First-principles data

Cs2 Ni1 Se6 (space group C2/m, no. 12) | r2SCAN+rVV10 | volume of the unit cell 556.9 Å³ | number of formula units Z 2
AlB2-type ZrB2 (space group P6/mmm) | rSCAN | volume of the unit cell 30.72 Å³ | number of formula units Z 1 | volume per atom 10.24 Å³
Bi1 S4 Y6 (space group Cmcm, no. 63) | r2SCAN | volume of the unit cell 1041 Å³ | number of formula units Z 4
Ba1 Ni1 Pu1 S4 (space group P-1, no. 2) | r2SCAN | volume of the unit cell (14 atoms) 330.5 Å³
Co4 Sn5 (space group C2/m, no. 12) | r2SCAN | volume of the unit cell (Z = 8) 1268 Å³ | volume per atom 17.61 Å³
Al2 Ga1 In1 O6 (space group C2/c, no. 15) | r2SCAN | volume of the unit cell 463.2 Å³ | number of formula units Z 4 | volume per atom 11.58 Å³
Ca3ZrSi2O9 (space group P21/c) | r2SCAN | volume of the unit cell (60 atoms) 782.4 Å³
C3 Si5 Sn2 (space group Cm, no. 8) | r2SCAN | volume of the unit cell 317.0 Å³ | number of formula units Z 2
Au1 C4 Rb1 (space group P6/mmm, no. 191) | r2SCAN+rVV10 | volume of the unit cell (Z = 2) 210.8 Å³
CaPbSeO6 (space group P312) | HSE06 | volume of the unit cell 118.3 Å³ | number of formula units Z 1
N4 Ti2 Y3 (space group P-3m1, no. 164) | rev-vdW-DF2 | volume of the unit cell 123.6 Å³ | number of formula units Z 1 | volume per atom 13.73 Å³
Au2 Mg1 Sr1 Zn2 (space group P-3m1, no. 164) | PBEsol | volume of the unit cell (Z = 1) 123.4 Å³
Al1 Pd3 (space group Pm-3m, no. 221) | PBEsol | volume of the unit cell 57.05 Å³ | number of formula units Z 1
NaLiTaNbO6 (space group R3) | MACE-MPA-0+D3(BJ) (machine-learned potential) | volume of the unit cell (hexagonal axes) 344.7 Å³ | number of formula units Z 3
BaNb4O6 (space group P4/mmm) | r2SCAN | volume of the unit cell 144.4 Å³ | number of formula units Z 1
Al4 As3 Sb1 (space group Pmm2, no. 25) | PET-OMAD-S+D3(BJ) (machine-learned potential) | volume of the unit cell 188.8 Å³ | number of formula units Z 1